[GGA-PBEsol] LiTaF6 [Fm-3m]: density = 4.12 g/cm³
[r²SCAN] rhombohedral Li₂Mg₂HgCd₅ [R-3m]: density = 6.91 g/cm³, cohesive energy = 1.43 eV atom⁻¹, density of states at the Fermi level = 0.27 per eV per atom
[r²SCAN+U] monoclinic MnVO₄ [Cm]: density = 4.47 g/cm³, signed distance to the hull of all other phases (positive above) = 39 meV atom⁻¹
[r²SCAN+rVV10] tetragonal Sr₂Y₅As₅ [I4/mmm]: density = 4.69 g/cm³, signed distance to the hull of all other phases (positive above) = 67 meV atom⁻¹, cohesive energy = 4.87 eV atom⁻¹, density of states at the Fermi level = 0.41 per eV per atom
[r²SCAN+rVV10] orthorhombic ThZnGa [Immm]: density = 9.31 g/cm³, signed distance to the hull of all other phases (positive above) = 12 meV atom⁻¹, cohesive energy = 4.22 eV atom⁻¹, density of states at the Fermi level = 0.58 per eV per atom
[r²SCAN] Ga2Al4O9 [C2/c]: density = 4.87 g/cm³, signed distance to the hull of all other phases (positive above) = 17 meV atom⁻¹, cohesive energy = 5.91 eV atom⁻¹
[r²SCAN+U] tetragonal Mn₂VF₆ [P4₂/mnm]: density = 3.91 g/cm³
[r²SCAN] orthorhombic VCoSi [Pnma]: density = 6.50 g/cm³